First-principles data

formula; space group; functional; total spin moment per formula unit [μB]
Mg1 Mn1 O6 W1; P4_2nm; r2SCAN+U; 0.00